SrPbNb2O6 (space group P4/mmm) by PBE => unit cell volume (Z = 1) 135.2 Å³